crystal	symmetry	theory	result
tetragonal Bi2TlMg2Rb	No. 99	r²SCAN+rVV10	energy above hull 12 meV/atom; cohesive energy 2.39 eV/atom; density 6.30 g/cm³; formation energy with spin-orbit coupling -0.378 eV/atom
triclinic zinc disulfate	No. 2	r2SCAN	energy above hull 0.0 meV/atom; cohesive energy 4.17 eV/atom; density 3.03 g/cm³
monoclinic Li2Cs2P2S6	No. 12	r²SCAN+rVV10	energy above hull 35 meV/atom; cohesive energy 3.59 eV/atom; density 2.75 g/cm³
hexagonal VCa6N5	No. 193	r2SCAN	energy above hull 39 meV/atom; cohesive energy 4.57 eV/atom; density 2.89 g/cm³
monoclinic Li2Ge3I8	No. 12	r²SCAN+rVV10	energy above hull 16 meV/atom; cohesive energy 2.70 eV/atom; density 4.81 g/cm³; formation energy with spin-orbit coupling -0.604 eV/atom
monoclinic NaK5H6	No. 12	r2SCAN	energy above hull 19 meV/atom; cohesive energy 1.88 eV/atom; density 1.47 g/cm³
Ba5Sr4Mg	P4/mmm	r2SCAN	energy above hull 14 meV/atom; cohesive energy 1.92 eV/atom; density 3.03 g/cm³
Na3Pa2TaN6	C2/m	r2SCAN	energy above hull 31 meV/atom; cohesive energy 5.69 eV/atom; density 7.72 g/cm³; formation energy with spin-orbit coupling -1.313 eV/atom
monoclinic NpY2Cs2Se6	No. 12	r²SCAN+rVV10	energy above hull 0.0 meV/atom; cohesive energy 4.79 eV/atom; density 5.05 g/cm³; formation energy with spin-orbit coupling -1.934 eV/atom
LiBeBr3	P21/m	r²SCAN+rVV10	energy above hull 45 meV/atom; cohesive energy 3.33 eV/atom; density 3.56 g/cm³
K2BaSnSb2	Pmc21	r²SCAN+rVV10	energy above hull 24 meV/atom; cohesive energy 2.92 eV/atom; density 4.27 g/cm³; formation energy with spin-orbit coupling -0.731 eV/atom
trigonal Be2MgCaH8	No. 147	r2SCAN	energy above hull 5 meV/atom; cohesive energy 2.82 eV/atom; density 1.35 g/cm³